DFT results

rVV10 gives a two-dimensional structure of Ge2SSe (Pmc21) (3 ML) a cleavage energy of 0.5 J/m^2.
PBE+D3(BJ) predicts that a two-dimensional structure of NbWS2Se2 (Cm) (3 ML) has a cleavage energy of 0.7 J/m^2.
PBE+D3(BJ) predicts that a sheet of Bi2Te2Se (R-3m) (1 layer) has a cleavage energy of 0.4 J/m^2.
PBE+D3(BJ) gives a two-dimensional structure of HfZrSe4 (C2/m) (1L) a cleavage energy of 0.4 J/m^2.
PBE+D3(BJ) gives a two-dimensional structure of orthorhombic arsenic (3 ML) a cleavage energy of 0.7 J/m^2.
PET-OMat-S+D3(BJ) (machine-learned potential) gives a two-dimensional structure of Tl2O (dithallium oxide) (R-3m) (4 ML) a cleavage energy of 0.4 J/m^2.
rev-vdW-DF2 predicts that a sheet of orthorhombic GeS (Pnma) (1 layer) has a cleavage energy of 0.5 J/m^2.
SevenNet-0+D3(BJ) (machine-learned potential) predicts that a two-dimensional structure of AuAlSe2 (Pmn21) (2 ML) has a cleavage energy of 0.5 J/m^2.
rev-vdW-DF2 gives a sheet of O1-CoO2 (P-3m1) (2 layers) a cleavage energy of 0.4 J/m^2.
rev-vdW-DF2 gives a two-dimensional structure of Sb2S3 (diantimony trisulfide) (R-3m) (2 ML) a cleavage energy of 0.3 J/m^2.
AM05 gives a two-dimensional structure of BN (boron nitride) (P-6m2) (4 ML) (remark: doubtful: it includes the strain energy of another functional's geometry) a cleavage energy of 0.1 J/m^2.
PET-OMAD-S+D3(BJ) (machine-learned potential) predicts that a two-dimensional structure of Bi2SSeTe (R3m) (3 ML) has a cleavage energy of 0.7 J/m^2.
rev-vdW-DF2 gives a two-dimensional structure of SnPS3 (R-3) (1L) a cleavage energy of 0.3 J/m^2.
PET-OMat-S+D3(BJ) (machine-learned potential) predicts that a two-dimensional structure of skippenite (Bi2Se2Te) (1L) has a cleavage energy of 0.3 J/m^2.
PBE+D3(BJ) predicts that a two-dimensional structure of 2H-WSSe (P63mc) (2 ML) has a cleavage energy of 0.6 J/m^2.
PBE+D3(BJ) predicts that a two-dimensional structure of ZrTiSnSe6 (Cm) (1L) has a cleavage energy of 0.4 J/m^2.
LDA gives a two-dimensional structure of Pt3Se4S2 (R3) (2 ML) a cleavage energy of 0.4 J/m^2.
PBE+D3(BJ) predicts that a two-dimensional structure of Mo3S4Se2 (Cm) (2 ML) has a cleavage energy of 0.6 J/m^2.
PBE+D3(BJ) gives a sheet of Hg3AsSe4I (P63mc) (1 layer) a cleavage energy of 0.4 J/m^2.
PET-OMat-S+D3(BJ) (machine-learned potential) gives a sheet of MgSn2O3 (C2/m) (1 layer) a cleavage energy of 0.4 J/m^2.
PBE+D3(BJ) predicts that a sheet of Ga2TeSe (P3m1) (2 layers) has a cleavage energy of 0.3 J/m^2.
r²SCAN+D3(BJ) gives a two-dimensional structure of CdCl2 (cadmium dichloride) (R-3m) (1L) a cleavage energy of 0.2 J/m^2.
PET-OMat-S+D3(BJ) (machine-learned potential) gives a two-dimensional structure of Mo2S3Se (P21/m) (1L) a cleavage energy of 0.5 J/m^2.
MACE-MPA-0+D3(BJ) (machine-learned potential) gives a two-dimensional structure of 3R-gallium monoselenide (2 ML) a cleavage energy of 0.3 J/m^2.